r2SCAN+U predicts that UHgTl2Cl6 [P1, No. 1] has a shortest U–Cl bond length of 2.62 Å, a shortest Tl–Cl bond length of 3.13 Å and a shortest Tl–Hg bond length of 3.50 Å.

r2SCAN+rVV10 with HSE06 band edges gives the VFeSb(110)/Ca3SnO(110) interface a barrier height for holes going from VFeSb to Ca3SnO of -0.92 eV and a barrier height for electrons going from Ca3SnO to VFeSb of 0.29 eV.

PBEsol+D3(BJ) predicts that Rb2LaBiS4 [P2/m] has a volume per atom of 27.7 Å³/atom.

r2SCAN+rVV10 predicts that strontium polonide [Fm-3m, No. 225] (for T = 300 K) has a frequency ω at which the normalized cumulative κ_L reaches 50% of 44 cm-1 and a frequency ω at which the normalized cumulative κ_L reaches 90% of 67 cm-1.